CoNiSi4 (P4/mmm, tetragonal) / PET-OMat-S (machine-learned potential) / unit-cell volume: 77.65 Å³ / number of atoms in the cell: 6
Pd8C (Fm-3m) / r²SCAN / unit-cell volume: 510.8 Å³ / number of atoms in the cell: 36 / volume per atom: 14.19 Å³
Li2BaSrBr6 (P4/mmm, tetragonal) / PET-MAD-S 1.6 (machine-learned potential) / unit-cell volume: 270.2 Å³ / number of atoms in the cell: 10 / volume per atom: 27.02 Å³
Cs2PtF6 (P-3m1) / PET-MAD-S 1.6+D3(BJ) (machine-learned potential) / unit-cell volume (9 atoms): 164.4 Å³
YMgCo2Ni2 (Imm2, orthorhombic) / r²SCAN / unit-cell volume: 171.6 Å³ / number of atoms in the cell: 12 / volume per atom: 14.30 Å³
HAlO2 (Cmc21) / LDA / unit-cell volume: 119.7 Å³ / number of atoms in the cell: 16
PbB2SO2F2 (Cm, monoclinic) / rVV10 / unit-cell volume: 206.8 Å³ / number of formula units Z: 2
YScCuIn (F-43m, cubic) / r²SCAN / unit-cell volume: 352.5 Å³ / number of formula units Z: 4 / volume per atom: 22.03 Å³
CrCl2 (chromium(II) chloride) (Pnnm, orthorhombic) / rev-vdW-DF2 / unit-cell volume: 131.8 Å³ / number of formula units Z: 2
AgIn2AsSe2 (I-4m2, tetragonal) / r2SCAN+SOC / unit-cell volume (Z = 2): 338.8 Å³
1T-hafnium diselenide / r2SCAN+D4 / unit-cell volume: 77.16 Å³ / number of formula units Z: 1 / volume per atom: 25.72 Å³
EuCuGa2 (Cmcm, orthorhombic) / r2SCAN+rVV10 / unit-cell volume: 307.7 Å³ / number of formula units Z: 4
NiAs-type magnesium telluride (P63/mmc, hexagonal) / PET-OMat-S (machine-learned potential) / unit-cell volume: 106.7 Å³ / number of formula units Z: 2
CdHg3BeTe5 (R3m) / vdW-DF2 / unit-cell volume (hexagonal axes, 30 atoms): 1117 Å³
Ca3Mg3In2Ga (P-62m, hexagonal) / PET-OMAD-S (machine-learned potential) / unit-cell volume: 229.7 Å³ / number of atoms in the cell: 9 / volume per atom: 25.53 Å³
Gd3Te2Se (P-3m1, trigonal) / PET-OMat-S (machine-learned potential) (remark: not the ground state) / unit-cell volume: 173.0 Å³ / number of formula units Z: 1 / volume per atom: 28.83 Å³